NaY(PO₄)F in C2/m, monoclinic, native O interstitial (Oᵢ), in the growth environment that most promotes this defect | r2SCAN with HSE06 band edges (remark: further charges may be stable) | formation energy at the VBM for charge state +2: 1.33 eV | formation energy at the VBM for charge state +1: 1.92 eV | formation energy at the VBM for charge state 0: 3.12 eV | formation energy at the VBM for charge state -1: 6.80 eV
TbSF in P4/nmm, tetragonal, Cl at the S position (ClS), in the growth environment that most promotes this defect | r2SCAN with HSE06 band edges (remark: further charges may be stable; Its formation energy is below zero at every Fermi level, so either the crystal takes up this defect in bulk, or a competing phase that would limit it isn't listed) | formation energy at the VBM for charge state +1: -2.30 eV | formation energy at the VBM for charge state 0: -0.14 eV